Computed values

| Compound | Space group | Theory | Result |
|---|---|---|---|
| RuCoSi4 | R-3m, No. 166 | PBEsol | unit cell volume (hexagonal axes) 490.0 Å³; number of formula units Z 6 |
| TeSeO4 | P42/m | HSE06+D3 | unit cell volume 358.3 Å³; number of formula units Z 4 |